Simulation summary

Q: What does DFT-r2SCAN give for cesium lead bismuth fluoride (CsPbBiF6) [No. 149]?
A: The conventional cell volume is 220.0 Å³ and the number of atoms in the cell is 9.

Task: estimate the DFT-r2SCAN result for HfTa2N [P4/nmm].
Answer: cell volume (8 atoms) 120.9 Å³ and volume per atom 15.11 Å³

Q: What does PET-OMat-S (machine-learned potential) give for hafnium gallium boride (Hf2GaB) [No. 160]?
A: The unit cell volume (hexagonal axes) is 212.6 Å³ and the number of atoms in the cell is 12.

Q: What does HSE12 give for intermetallic Hf2ZnAl [No. 47]?
A: The unit cell volume (4 atoms) is 74.03 Å³ and the volume per atom is 18.51 Å³.